Ba3MgRu2O9 (P-3m1) was studied in r2SCAN, where its electron density of states mass equals 5.3 m_e, its effective density of conduction states at 300 K equals 3.1e+20 per cm³, its distance to the next conduction band of its spin equals 0.17 eV, its hole mass equals 3.0 m_e, its hole density of states mass equals 10 m_e and its effective density of valence states at 300 K equals 8.5e+20 per cm³.

Ca2BrClF2 (#99) was studied in r2SCAN+rVV10, where its electron density of states mass equals 0.72 m_e, its effective density of conduction states at 300 K equals 1.5e+19 per cm³, its distance to the next conduction band equals 0.43 eV, its hole mass equals 6.5 m_e, its hole density of states mass equals 15 m_e and its effective density of valence states at 300 K equals 1.5e+21 per cm³.

Within r2SCAN+rVV10, PaSc3Rb3Te8 (#166) is found to have an electron density of states mass of 0.66 m_e, an effective density of conduction states at 300 K of 1.3e+19 per cm³, a distance to the next conduction band of its spin of 0.03 eV, a distance to the conduction bottom of the other spin of 0.06 eV, a hole density of states mass of 14 m_e and an effective density of valence states at 300 K of 1.3e+21 per cm³.

Within r2SCAN, ScZr3F15 (R-3c) is found to have an electron density of states mass of 8.1 m_e, an effective density of conduction states at 300 K of 5.8e+20 per cm³, a distance to the next conduction band of 0.01 eV, a hole mass of 18 m_e, a hole density of states mass of 23 m_e and an effective density of valence states at 300 K of 2.8e+21 per cm³.

MnAlCm3S7 (#173) was studied in r2SCAN, where its electron density of states mass equals 8.5 m_e, its effective density of conduction states at 300 K equals 6.3e+20 per cm³, its distance to the next conduction band of its spin equals 0.00 eV, its hole mass equals 5.2 m_e, its hole density of states mass equals 5.6 m_e and its effective density of valence states at 300 K equals 3.4e+20 per cm³.

Within r2SCAN+U, Co3B7O13I (#161) is found to have an electron density of states mass of 18 m_e, an effective density of conduction states at 300 K of 1.9e+21 per cm³, a distance to the next conduction band of its spin of 0.00 eV, a hole mass of 9.1 m_e, a hole density of states mass of 14 m_e and an effective density of valence states at 300 K of 1.3e+21 per cm³.

Within r2SCAN, RuAsSe (P21/c) is found to have an electron density of states mass of 2.0 m_e, an effective density of conduction states at 300 K of 7e+19 per cm³, a distance to the next conduction band of 0.27 eV, a hole mass of 1.1 m_e, a hole density of states mass of 1.9 m_e and an effective density of valence states at 300 K of 6.3e+19 per cm³.

Within r2SCAN+rVV10, LaPuCl6 (P-6) is found to have an electron density of states mass of 8.9 m_e, an effective density of conduction states at 300 K of 6.6e+20 per cm³, a distance to the next conduction band of its spin of 0.09 eV, a distance to the conduction bottom of the other spin of 1.63 eV, a hole mass of 41 m_e and a hole density of states mass of 14 m_e.

GaCa3As3 (#62) was studied in r2SCAN, where its electron density of states mass equals 0.79 m_e, its effective density of conduction states at 300 K equals 1.7e+19 per cm³, its distance to the next conduction band equals 0.00 eV, its hole mass equals 0.42 m_e, its hole density of states mass equals 0.55 m_e and its effective density of valence states at 300 K equals 1e+19 per cm³.

AuBiSeS (#160) was studied in r2SCAN+rVV10, where its electron density of states mass equals 0.35 m_e, its effective density of conduction states at 300 K equals 5.1e+18 per cm³, its distance to the next conduction band equals 1.25 eV, its hole mass equals 0.74 m_e, its hole density of states mass equals 4.2 m_e and its effective density of valence states at 300 K equals 2.2e+20 per cm³.

Within r2SCAN+U, VTi2Ba3O8 (#164) is found to have an electron density of states mass of 5.3 m_e, an effective density of conduction states at 300 K of 3.1e+20 per cm³, a distance to the next conduction band of its spin of 0.01 eV, a hole mass of 8.4 m_e, a hole density of states mass of 11 m_e and an effective density of valence states at 300 K of 9.3e+20 per cm³.

Within r2SCAN, Sn3Co2Te3 (#148) is found to have an electron density of states mass of 5.1 m_e, an effective density of conduction states at 300 K of 2.9e+20 per cm³, a distance to the next conduction band of 0.00 eV, a hole mass of 0.23 m_e, a hole density of states mass of 0.21 m_e and an effective density of valence states at 300 K of 2.4e+18 per cm³.

Within r2SCAN+rVV10, LuKRb2Br6 (#225) is found to have an electron density of states mass of 0.39 m_e, an effective density of conduction states at 300 K of 6.1e+18 per cm³, a distance to the next conduction band of 0.40 eV, a hole mass of 2.2 m_e, a hole density of states mass of 8.2 m_e and an effective density of valence states at 300 K of 5.9e+20 per cm³.

Within r2SCAN, Cr3Ag8O12I2 (#176) is found to have an electron density of states mass of 8.1 m_e, an effective density of conduction states at 300 K of 5.8e+20 per cm³, a distance to the next conduction band of 0.00 eV, a hole mass of 2.3 m_e, a hole density of states mass of 3.7 m_e and an effective density of valence states at 300 K of 1.8e+20 per cm³.

Na2Co(SeO4)2·2H2O (P-1) was studied in r2SCAN+U, where its electron density of states mass equals 0.57 m_e, its effective density of conduction states at 300 K equals 1.1e+19 per cm³, its distance to the next conduction band of its spin equals 0.27 eV, its hole mass equals 31 m_e, its hole density of states mass equals 12 m_e and its effective density of valence states at 300 K equals 1.1e+21 per cm³.

CdAsP (#24) was studied in r2SCAN, where its electron density of states mass equals 0.38 m_e, its effective density of conduction states at 300 K equals 6e+18 per cm³, its distance to the next conduction band equals 2.15 eV, its hole mass equals 0.57 m_e, its hole density of states mass equals 1.0 m_e and its effective density of valence states at 300 K equals 2.6e+19 per cm³.

Sc2Te3 (Fdd2) was studied in r2SCAN+rVV10, where its electron density of states mass equals 4.4 m_e, its effective density of conduction states at 300 K equals 2.3e+20 per cm³, its distance to the next conduction band equals 0.39 eV, its hole mass equals 0.70 m_e, its hole density of states mass equals 1.2 m_e and its effective density of valence states at 300 K equals 3.4e+19 per cm³.

PuMnTlBr6 (#163) was studied in r2SCAN+U+rVV10, where its electron density of states mass equals 14 m_e, its effective density of conduction states at 300 K equals 1.3e+21 per cm³, its distance to the next conduction band of its spin equals 0.00 eV, its distance to the conduction bottom of the other spin equals 1.68 eV, its hole density of states mass equals 23 m_e and its effective density of valence states at 300 K equals 2.7e+21 per cm³.

Within r2SCAN, Ag8Se2S (#8) is found to have an electron density of states mass of 1.5 m_e, an effective density of conduction states at 300 K of 4.4e+19 per cm³, a distance to the next conduction band of 0.63 eV, a hole mass of 0.68 m_e, a hole density of states mass of 3.5 m_e and an effective density of valence states at 300 K of 1.6e+20 per cm³.

Within r2SCAN+U, RhCoSr2O5 (#36) is found to have an electron density of states mass of 8.2 m_e, an effective density of conduction states at 300 K of 5.9e+20 per cm³, a distance to the next conduction band of its spin of 0.00 eV, a hole mass of 7.5 m_e, a hole density of states mass of 14 m_e and an effective density of valence states at 300 K of 1.3e+21 per cm³.

Within r2SCAN, PtAc3O6 (#10) is found to have an electron density of states mass of 7.7 m_e, an effective density of conduction states at 300 K of 5.3e+20 per cm³, a distance to the next conduction band of its spin of 2.38 eV, a hole mass of 4.3 m_e, a hole density of states mass of 5.4 m_e and an effective density of valence states at 300 K of 3.2e+20 per cm³.

C16H13NO2 (#2) was studied in r2SCAN+rVV10, where its electron density of states mass equals 5.3 m_e, its effective density of conduction states at 300 K equals 3e+20 per cm³, its distance to the next conduction band equals 0.20 eV, its hole mass equals 6.4 m_e, its hole density of states mass equals 5.6 m_e and its effective density of valence states at 300 K equals 3.4e+20 per cm³.

Within r2SCAN+rVV10, C8H12BrN3O3S (#4) is found to have an electron density of states mass of 8.6 m_e, an effective density of conduction states at 300 K of 6.3e+20 per cm³, a distance to the next conduction band of 0.00 eV, a hole mass of 5.9 m_e, a hole density of states mass of 8.0 m_e and an effective density of valence states at 300 K of 5.7e+20 per cm³.

VOF2 (#1) was studied in r2SCAN+U, where its electron density of states mass equals 2.8 m_e, its effective density of conduction states at 300 K equals 1.2e+20 per cm³, its distance to the next conduction band of its spin equals 0.56 eV, its distance to the conduction bottom of the other spin equals 0.80 eV, its hole mass equals 19 m_e and its hole density of states mass equals 11 m_e.